Calculated properties

Ca3AlAs3 (calcium aluminum arsenide) [Pnma, orthorhombic] (T = 600 K) was studied in DFT-r2SCAN, where its lattice thermal conductivity within one 100 nm grain (a) equals 0.90 W/(m K), its lattice thermal conductivity within one 100 nm grain (b) equals 1.6 W/(m K) and its lattice thermal conductivity within one 100 nm grain (c) equals 0.78 W/(m K).
Within r2SCAN+U, CoCrF6 (cobalt chromium fluoride) [P-1, triclinic] (T = 600 K) is found to have a lattice thermal conductivity within one 100 nm grain (a) of 3.6 W/(m K), a lattice thermal conductivity within one 100 nm grain (b) of 3.8 W/(m K) and a lattice thermal conductivity within one 100 nm grain (c) of 4.9 W/(m K).
K4GeO4 [P-1, triclinic] (T = 300 K) was studied in DFT-r2SCAN, where its lattice thermal conductivity within one 100 nm grain (a) equals 1.1 W/(m K), its lattice thermal conductivity within one 100 nm grain (b) equals 0.96 W/(m K) and its lattice thermal conductivity within one 100 nm grain (c) equals 1.1 W/(m K).
Within r2SCAN+rVV10, AuS (gold sulfide) [C2/m, monoclinic] (T = 300 K) is found to have a lattice thermal conductivity within one 100 nm grain (a) of 1.3 W/(m K), a lattice thermal conductivity within one 100 nm grain (b) of 16 W/(m K) and a lattice thermal conductivity within one 100 nm grain (c) of 1.4 W/(m K).
Co4MnS8 (cobalt manganese sulfide) [C2/m, monoclinic] (T = 300 K) was studied in DFT-r2SCAN (remark: metallic, and in good metals electrons carry most of the heat; the lattice part leaves out scattering by electrons, so may be too high), where its lattice thermal conductivity within one 100 nm grain (a) equals 1.6 W/(m K), its lattice thermal conductivity within one 100 nm grain (b) equals 9.3 W/(m K) and its lattice thermal conductivity within one 100 nm grain (c) equals 6.3 W/(m K).
Within DFT-r2SCAN, melanothallite (Cu2OCl2) (T = 300 K) is found to have a lattice thermal conductivity within one 100 nm grain (a) of 3.2 W/(m K), a lattice thermal conductivity within one 100 nm grain (b) of 4.4 W/(m K) and a lattice thermal conductivity within one 100 nm grain (c) of 1.9 W/(m K).
Within DFT-r2SCAN, NaNdO2 [I41/amd] (at 600 K) is found to have a lattice thermal conductivity within one 100 nm grain (a) of 2.0 W/(m K), a lattice thermal conductivity within one 100 nm grain (b) of 2.0 W/(m K) and a lattice thermal conductivity within one 100 nm grain (c) of 2.1 W/(m K).
Within DFT-r2SCAN, Ba2Cu(AsO4)2 [C2/m, monoclinic] (T = 300 K) is found to have a lattice thermal conductivity within one 100 nm grain (a) of 1.6 W/(m K), a lattice thermal conductivity within one 100 nm grain (b) of 2.3 W/(m K) and a lattice thermal conductivity within one 100 nm grain (c) of 1.7 W/(m K).